Ga6P2As3Sb in Cm, monoclinic; PBE; unit-cell volume 568.4 Å³; number of atoms in the cell 24
LaPt4Zn in P-6m2, hexagonal; r2SCAN+SOC; volume of the conventional unit cell (Z = 1) 110.5 Å³; volume per atom 18.41 Å³